Calculated properties

Ca2CrSbO6 (P21/m, no. 11), calculated at 600 K by r2SCAN+U → phonon thermal conductivity along the a axis 3.4 W m-1 K-1, lattice thermal conductivity along [010] 4.0 W m-1 K-1, c-axis phonon thermal conductivity kph 3.4 W m-1 K-1
Ba2Cu2US5 (C2/m), at 300 K by r²SCAN → lattice thermal conductivity 2.2 W m-1 K-1, kL (no isotope scattering) 2.2 W m-1 K-1, lattice thermal conductivity at a crystallite size of 100 nm 1.6 W m-1 K-1, phonon thermal diffusivity Dph 1.3 mm²/s, isochoric heat capacity Cv 1.66 MJ/(m³ K), heat-capacity-weighted relative anharmonic linewidth (% of phonon frequency) 3.0
BaSrSn (Pnma), at 600 K by r²SCAN → phonon thermal conductivity along the a axis 0.50 W m-1 K-1, lattice thermal conductivity along [010] 0.57 W m-1 K-1, c-axis phonon thermal conductivity kph 0.60 W m-1 K-1
LaPS (Pnma, no. 62), calculated at 300 K by r²SCAN (remark: metallic, and in good metals electrons carry most of the heat; the lattice part leaves out scattering by electrons, so may be too high) → phonon thermal conductivity along the a axis 3.4 W m-1 K-1, lattice thermal conductivity along [010] 9.7 W m-1 K-1, c-axis phonon thermal conductivity kph 7.0 W m-1 K-1
ottemannite Sn2S3 (Pnma), at 300 K by r2SCAN+rVV10 → phonon thermal conductivity along the a axis 0.99 W m-1 K-1, lattice thermal conductivity along [010] 4.7 W m-1 K-1, c-axis phonon thermal conductivity kph 0.78 W m-1 K-1
ordered TiGe0.25Si1.75 (I212121, no. 24), calculated at 600 K by r²SCAN (remark: metallic, and in good metals electrons carry most of the heat; by r2SCAN, their part is 52 W/(m K) at 300 K; the lattice part leaves out scattering by electrons, so may be too high) → lattice thermal conductivity 5.8 W m-1 K-1, kL (no isotope scattering) 5.9 W m-1 K-1, lattice thermal conductivity at a crystallite size of 100 nm 3.9 W m-1 K-1, phonon thermal diffusivity Dph 2.1 mm²/s, isochoric heat capacity Cv 2.81 MJ/(m³ K), heat-capacity-weighted relative anharmonic linewidth (% of phonon frequency) 1.1
La4MnOSe6 (P63mc, no. 186), calculated at 300 K by r²SCAN → lattice thermal conductivity 0.57 W m-1 K-1, kL (no isotope scattering) 0.57 W m-1 K-1, lattice thermal conductivity at a crystallite size of 100 nm 0.52 W m-1 K-1, phonon thermal diffusivity Dph 0.35 mm²/s, isochoric heat capacity Cv 1.60 MJ/(m³ K), heat-capacity-weighted relative anharmonic linewidth (% of phonon frequency) 4.1
ThNI (P4/nmm, no. 129), calculated at 600 K by r2SCAN+rVV10 → lattice thermal conductivity 4.0 W m-1 K-1, kL (no isotope scattering) 4.0 W m-1 K-1, lattice thermal conductivity at a crystallite size of 100 nm 3.3 W m-1 K-1, phonon thermal diffusivity Dph 2.6 mm²/s, isochoric heat capacity Cv 1.53 MJ/(m³ K), heat-capacity-weighted relative anharmonic linewidth (% of phonon frequency) 1.9
Y3TaO7 (P-1, no. 2), calculated at 300 K by r²SCAN → phonon thermal conductivity along the a axis 2.9 W m-1 K-1, lattice thermal conductivity along [010] 2.7 W m-1 K-1, c-axis phonon thermal conductivity kph 3.2 W m-1 K-1
columbite-type MgV2O6 (Pbcn, no. 60), calculated at 600 K by r²SCAN → phonon thermal conductivity along the a axis 2.7 W m-1 K-1, lattice thermal conductivity along [010] 2.3 W m-1 K-1, c-axis phonon thermal conductivity kph 4.2 W m-1 K-1
half-Heusler ZrPdSn, calculated at 300 K by r²SCAN → lattice thermal conductivity 15 W m-1 K-1, kL (no isotope scattering) 16 W m-1 K-1, lattice thermal conductivity at a crystallite size of 100 nm 8.7 W m-1 K-1, phonon thermal diffusivity Dph 8.2 mm²/s, isochoric heat capacity Cv 1.84 MJ/(m³ K), heat-capacity-weighted relative anharmonic linewidth (% of phonon frequency) 0.39
CdInSbSe (R3m), at 300 K by r2SCAN+rVV10 → lattice thermal conductivity 6.0 W m-1 K-1, kL (no isotope scattering) 6.1 W m-1 K-1, lattice thermal conductivity at a crystallite size of 100 nm 2.9 W m-1 K-1, phonon thermal diffusivity Dph 4.8 mm²/s, isochoric heat capacity Cv 1.26 MJ/(m³ K), heat-capacity-weighted relative anharmonic linewidth (% of phonon frequency) 2.3
InPO4 (Pnma), at 600 K by r²SCAN → phonon thermal conductivity along the a axis 2.4 W m-1 K-1, lattice thermal conductivity along [010] 2.2 W m-1 K-1, c-axis phonon thermal conductivity kph 1.9 W m-1 K-1
Ag3TaTe2Se2 (Cmm2, no. 35), calculated at 300 K by r2SCAN+rVV10 → lattice thermal conductivity 1.7 W m-1 K-1, kL (no isotope scattering) 1.7 W m-1 K-1, lattice thermal conductivity at a crystallite size of 100 nm 1.0 W m-1 K-1, phonon thermal diffusivity Dph 1.3 mm²/s, isochoric heat capacity Cv 1.31 MJ/(m³ K), heat-capacity-weighted relative anharmonic linewidth (% of phonon frequency) 2.9
BaZnP2O7 (P-1, no. 2), calculated at 300 K by r²SCAN → lattice thermal conductivity 1.6 W m-1 K-1, kL (no isotope scattering) 1.6 W m-1 K-1, lattice thermal conductivity at a crystallite size of 100 nm 1.3 W m-1 K-1, phonon thermal diffusivity Dph 0.75 mm²/s, isochoric heat capacity Cv 2.13 MJ/(m³ K), heat-capacity-weighted relative anharmonic linewidth (% of phonon frequency) 3.0
ordered CdTe0.5Se0.5 (I-42d, no. 122), calculated at 300 K by r2SCAN+rVV10 → phonon thermal conductivity along the a axis 3.8 W m-1 K-1, lattice thermal conductivity along [010] 3.8 W m-1 K-1, c-axis phonon thermal conductivity kph 3.8 W m-1 K-1